Ba3Y3MgSe8 in R-3m by r2SCAN+rVV10 => free-carrier plasma energy without interband screening 2.26 eV, lowest plasmon excitation energy 0.98 eV, optical transparency window width ΔE above the plasmon 1.98 eV, percentage of solar radiation absorbed by an opaque slab 79 %, visible light transmittance of a 10 nm film 91 %, width of the hyperbolic frequency range 0.00 eV
orthorhombic zinc hydroxyfluoride (Zn(OH)F) in Pnma, electrons in the conduction band by r2SCAN + spin-orbit coupling => thermoelectric power at 900 K and a carrier density of 1e+18 cm⁻³ -521 uV/K, thermoelectric power at 900 K and a carrier density of 1e+19 cm⁻³ -325 uV/K, thermoelectric power at 900 K and a carrier density of 1e+20 cm⁻³ -145 uV/K